DFT results

r2SCAN with HSE06 band edges gives TiSi<sub>2</sub> on Si (111), with Ge segregated at the interface (remark: this method failed its lab check) a Schottky barrier Φ<sub>n</sub> of 0.45 eV and a Schottky barrier Φ<sub>p</sub> of 0.67 eV. r2SCAN + SOC predicts that Fe<sub>4</sub>Co<sub>8</sub>GaGe<sub>3</sub> [R-3m] has an anisotropy constant K of -0.020 MJ/m³, a magnetic anisotropy ΔE of -0.0019 meV per magnetic atom and a spin-only magnetisation of 1.45 T. HSE06 gives a Mg atom occupying an In lattice site in InGaO<sub>3</sub> II an E<sub>ZPL</sub> (electron capture, initial charge 0) of 2.51 eV, a lattice reorganization energy λ (e⁻ capture, initial q = 0) of 1.09 eV, a mean phonon energy ħω for electron capture at q = 0 of 55 meV, a Huang–Rhys factor (lower bound) for electron capture in the 0 charge state of 19.7, a classical barrier for nonradiative electron capture in the 0 charge state of 0.46 eV and a photoluminescence peak energy for radiative recombination of a conduction-band electron with the defect in charge state 0 of 1.42 eV. r2SCAN+rVV10 predicts that the (11-20) Cd<sub>2</sub>SeS surface [P3m1] (Cd<sub>2</sub>SeS termination above Cd<sub>2</sub>SeS) has a surface formation energy of 0.47 J m-2.